Q: What does r²SCAN with HSE06's shift give for amorphous Ge43Se33Te24 (remark: a learned potential made the glass)?
A: The refractive index at 1550 nm is 3.785.

Task: estimate the r²SCAN result for Ti4AuAsP2 (#187).
Answer: density 6.548 g/cm³, mean distance to the nearest neighbour 2.493 Å, lattice constant a 3.496 Å, lattice constant c 12.59 Å and mean distance from the P site to its 6 nearest neighbours 2.431 Å